First-principles data

Formula, Symmetry, Theory, Result
CsAsTe2, R3m, PBEsol, conventional cell volume (hexagonal axes) 412.1 Å³; number of formula units Z 3
Ba2P, I4/mmm, rMS-RPBEl, conventional cell volume (12 atoms) 441.8 Å³
MoRuSe2Te2, P2/m, PBE, conventional cell volume (6 atoms) 131.5 Å³
NaFePdF6, P312, r²SCAN+rVV10, conventional cell volume (Z = 1) 110.0 Å³
Cr8B, Pmmn, r²SCAN, conventional cell volume 853.2 Å³; number of atoms in the cell 72
La5Al, P-62m, r²SCAN, conventional cell volume (6 atoms) 196.0 Å³; volume per atom 32.66 Å³
SnCd4Se5, I-4, MACE-MPA-0 (machine-learned potential), conventional cell volume 640.9 Å³; number of formula units Z 2
SnAs, C2/m, r²SCAN, conventional cell volume 697.7 Å³; number of formula units Z 12
Ba3Sr6In2As6Te3, Aem2, r²SCAN+rVV10, conventional cell volume (80 atoms) 2736 Å³
CdSbP, I2_12_12_1, SevenNet-l3i5 (machine-learned potential), conventional cell volume 330.9 Å³; number of atoms in the cell 12; volume per atom 27.57 Å³
Zr2AgCu, P4mm, PET-MAD-S 1.6 (machine-learned potential), conventional cell volume (4 atoms) 75.31 Å³
FrLuTe2, P6_3/mmc, MS0, conventional cell volume 312.4 Å³; number of formula units Z 2
HfZr4O, C2/c, r²SCAN, conventional cell volume 473.5 Å³; number of atoms in the cell 24; volume per atom 19.73 Å³
MgRuSb, F-43m, r²SCAN, conventional cell volume 238.0 Å³; number of formula units Z 4; volume per atom 19.83 Å³
L12 Pt3Ge, Pm-3m, r²SCAN, conventional cell volume 60.86 Å³; number of formula units Z 1
ZrSnTe, P4/nmm, PBEsol, conventional cell volume 142.0 Å³; number of atoms in the cell 6